{"compound": "LaCa2SrSe4", "space_group": "No. 10", "method": "r²SCAN+rVV10", "11 component of the elastic stiffness tensor in Voigt notation [GPa]": 100, "12 component of the elastic stiffness tensor in Voigt notation [GPa]": 29.9, "13 component of the elastic stiffness tensor in Voigt notation [GPa]": 38.4, "22 component of the elastic stiffness tensor in Voigt notation [GPa]": 101, "23 component of the elastic stiffness tensor in Voigt notation [GPa]": 41.2, "33 component of the elastic stiffness tensor in Voigt notation [GPa]": 89.6}
{"compound": "Tc2TaZr2C3(112)", "space_group": "No. 139", "method": "DFT (r2SCAN)", "surface energy per unit area [J/m2]": 2.25}
{"compound": "KPd(SO4)2", "space_group": "C2/m", "method": "DFT (r2SCAN)", "E_hull [meV/atom]": 0.0, "E_coh [eV per atom]": 4.17, "ρ_calc [g/cm³]": 3.30}
{"compound": "ErCsGeTe3", "space_group": "No. 11", "method": "r²SCAN+rVV10 shifted to the HSE06 gap", "n(0)": 2.82, "high-frequency relative permittivity": 7.97, "n(589 nm)": 3.11, "long-wavelength Δn": 0.558, "birefringence at a wavelength of 589 nm": 0.616, "energy at which direct absorption first reaches 1 per micrometre [eV]": 1.43}
{"compound": "Fe3LaSr2O9", "space_group": "No. 164", "method": "r²SCAN+U", "calculated band gap [eV]": 0.22}
{"compound": "Mo2CrSe2S4", "space_group": "No. 160", "method": "r²SCAN+rVV10", "shear modulus of elasticity [GPa]": 33.0, "elastic modulus (E) [GPa]": 81.4, "Poisson coefficient": 0.23, "ρ_calc [g/cm³]": 5.24, "bulk modulus B [GPa]": 37.3, "universal anisotropy factor AU": 5.0}
{"compound": "Sc2GeI2", "space_group": "No. 166", "method": "AMSET without the carriers' screening of phonons (r²SCAN's bands fitted to HSE06's, with spin-orbit coupling)", "ratio of POP to total scattering rate for holes in the pristine crystal at T = 900 K [%]": 90, "AMSET p-type PF_best/PF_worst at 900 K and the optimal doping for the best axis": 80.5, "maximum p-type power factor along the best axis at 900 K from AMSET [μW/(cm K²)]": 15.1, "AMSET electrical conductivity at 900 K for a hole concentration of 10¹⁹ cm⁻³ [S/cm]": 161, "AMSET-calculated mobility at 900 K for a hole concentration of 10¹⁹ cm⁻³ [cm²/Vs]": 15}
{"compound": "SnZnCu2Se2S2", "space_group": "No. 42", "system": "electrons as charge carriers", "method": "r²SCAN + SOC", "remark": "The undoped crystal's own electrons and holes change the coefficient by 10 μV/K or more up to 10¹⁹ per cm³ at 600 K and up to 10¹⁹ at 900 K, and the second set's often at heavier doping and lower temperature too. Those values hang on the gap, and on giving electrons and holes the same relaxation time. r2SCAN usually makes a gap too narrow. HSE06 gives these bands a gap of 0.82 eV", "(S²σ/τ)_max at T = 300 K subject to abs(S) ≥ 100 μV/K [×10¹⁰ W/(m K² s)]": 0.92, "(S²σ/τ)_max at T = 600 K subject to abs(S) ≥ 100 μV/K [×10¹⁰ W/(m K² s)]": 12}